Simulation summary

compound  space group  functional  result
Cd2SeTe  P-4m2  PET-OMAD-S+D3(BJ) (machine-learned potential)  cell volume V 120.1 Å³; number of formula units Z 1
orthorhombic AgTaS₃  Cmcm  PBEsol  cell volume 358.1 Å³; number of formula units Z 4